Simulation summary

[r²SCAN with HSE06's shift] amorphous Zn-Sn-Al-Ga-O (cation ratio Zn:Sn:Al:Ga = 40:31:19:10) (remark: a learned potential made the glass): refractive index at 633 nm = 1.946
[r²SCAN with HSE06's shift] amorphous Sn-Zn-Ga-O (cation ratio Sn:Zn:Ga = 38:33:29) (remark: a learned potential made the glass): refractive index at 633 nm = 2.020
[r²SCAN with HSE06's shift] amorphous Si₀.₈₇₃C₀.₁₂₇:H (21 at.% H, mass density 2.066 g cm⁻³) (remark: a learned potential made the glass; this method failed a lab check: refractive index): refractive index at 633 nm = 3.725
[r²SCAN with HSE06's shift] amorphous SiN₀.₁₃₆ (mass density 2.424 g cm⁻³) (remark: a learned potential made the glass; this method failed a lab check: refractive index): refractive index at 633 nm = 4.185
[r²SCAN with HSE06's shift] amorphous IZO (Zn:In = 60:40) (remark: a learned potential made the glass): refractive index at 633 nm = 2.146
[r²SCAN with HSE06's shift] amorphous B₀.₇₇₃C₀.₁₂₅N₀.₁₀₂:H (12 at.% H, mass density 2.025 g cm⁻³) (remark: a learned potential made the glass; this method failed a lab check: refractive index): refractive index at 633 nm = 2.946
[r²SCAN with HSE06's shift] amorphous Sn71Mg22Ga7 oxide (remark: a learned potential made the glass): refractive index at 633 nm = 2.004
[r²SCAN with HSE06's shift] amorphous In-Sn-Al-O (cation ratio In:Sn:Al = 59:31:10) (remark: a learned potential made the glass): refractive index at 633 nm = 2.066
[r²SCAN with HSE06's shift] amorphous In85Si8Mg7 oxide (remark: a learned potential made the glass): refractive index at 633 nm = 2.053
[r²SCAN with HSE06's shift] amorphous silicon-carbon-oxygen (67 at.% Si, 25 at.% C and 8 at.% O, mass density 2.517 g cm⁻³) (remark: a learned potential made the glass; this method failed a lab check: refractive index): refractive index at 633 nm = 3.571
[r²SCAN with HSE06's shift] amorphous In-Zn-Al-O (cation ratio In:Zn:Al = 60:33:7) (remark: a learned potential made the glass): refractive index at 633 nm = 2.092
[r²SCAN with HSE06's shift] amorphous ITO (In:Sn = 65:35) (remark: a learned potential made the glass): refractive index at 633 nm = 2.109
[r²SCAN with HSE06's shift] amorphous Zn73Mg27 oxide (remark: a learned potential made the glass): refractive index at 633 nm = 1.956
[r²SCAN with HSE06's shift] amorphous In95Ga5 oxide (remark: a learned potential made the glass): refractive index at 633 nm = 2.148
[r²SCAN with HSE06's shift] amorphous Zn-In-W-O (cation ratio Zn:In:W = 61:33:6) (remark: a learned potential made the glass): refractive index at 633 nm = 2.102